Simulation summary

KRb3AuICl2 in Pm, monoclinic by r2SCAN+D3(BJ)-ATM → unit cell volume (Z = 1) 310.2 Å³
MnPdAs in P21/m, monoclinic by r2SCAN meta-GGA → unit cell volume (Z = 2) 93.96 Å³